## CuTa3Nb2Ru6 in P4mm
SevenNet-l3i5 (machine-learned potential) results
cell volume: 188.4 Å³
number of atoms in the cell: 12